- Sr3CaAu8Al4 (space group Imm2): r²SCAN average distance between Sr and its 8 nearest neighbours 3.312 Å